formula	space group	system	method	result
tetra-auricupride (CuAu)	-	-	DFT-PBEsol	magnetic moment 0.00 μ_B/atom
rock-salt PbTe	Fm-3m	-	derived from perturbation theory for the dielectric response (r2SCAN)	largest principal refractive index 4.85; mean Born effective charge Z* of lead 5.78 e
monoclinic ZrSnS4	P2/m	sheet, 1 layer	PET-OMat-S+D3(BJ) (machine-learned potential)	energy of cleavage 0.36 J m-2
orthorhombic K3GaP2	Ibam	-	DFT-r2SCAN	magnetic moment 0.00 μ_B/atom
orthorhombic Ac2S3	Pnma	-	r2SCAN+rVV10	E_f -2.56 eV per atom
orthorhombic ordered Ga0.5Al1.5O3	Pmn21	-	DFT-r2SCAN	magnetic moment 0.00 μ_B/atom
cubic Th3Sn	Pm-3m	-	DFT-r2SCAN	magnetic moment 0.00 μ_B/atom
TlAg6Te4	I4/mmm	-	r2SCAN+rVV10	E_f -0.09 eV per atom
tetragonal NaBeP	P4/nmm	start: r²SCAN	G0W0@r2SCAN	lowest direct QP gap from one-shot GW starting from r2SCAN 2.78 eV; energy of the minimum direct gap above E_g in r²SCAN-based G₀W₀ 0.07 eV
rhombohedral MgCrF6	R-3	-	DFT (HSE06)	energy gap E_g of the HSE06 starting point for one-shot GW 3.14 eV
B2 PdCu	Pm-3m	-	DFT-PBEsol	single-crystal elastic constant C44 106.4 GPa; isotropically averaged Drude plasma energy 5.972 eV; direction-averaged ρλ 8.552 10⁻¹⁶ Ω m²; Hill-averaged Poisson ratio 0.368
CaAc2Te4	I-42d	-	r2SCAN+rVV10	ρ_calc 6.94 g/cm³; ΔE vs. competing phases 16 meV per atom; energy of cohesion 4.75 eV per atom